First-principles data

r2SCAN with HSE06 band edges gives a Si vacancy in wurtz-stannite CdLi2SiS4 (defect formation energy minimized over growth conditions) (remark: further charges may be stable) a formation energy in the +3 charge state with the Fermi level at the valence band maximum of -0.26 eV, a formation energy in the +2 charge state with the Fermi level at the valence band maximum of -0.52 eV, a formation energy in the +1 charge state with the Fermi level at the valence band maximum of 0.86 eV, a formation energy in the 0 charge state with the Fermi level at the valence band maximum of 2.43 eV, a formation energy in the -1 charge state with the Fermi level at the valence band maximum of 4.65 eV and a formation energy in the -2 charge state with the Fermi level at the valence band maximum of 6.12 eV. r²SCAN gives Y6Sr7SeF30 (R-3) an E_hull of 0.0 meV/atom, a cohesive energy of 5.82 eV per atom and a ρ of 5.01 g/cc. r2SCAN with HSE06 band edges predicts that a Ni dopant on a Ge site in Be2Ge2As3P (C2) has a PL band width W(300 K) for hole capture by the -2 state of 0.19 eV. r²SCAN predicts that Sr2ScZrO6 (P21/c) has a Sc quadrupolar coupling magnitude of 2.39 MHz, a highest pure quadrupole resonance frequency of scandium of 0.500 MHz, a principal component of the electric field gradient at the zirconium site of 1.32 ×10²¹ V/m², a Zr quadrupolar asymmetry parameter η_Q of 0.08, a Zr quadrupolar coupling magnitude of 5.63 MHz and a highest pure quadrupole resonance frequency of zirconium of 1.69 MHz.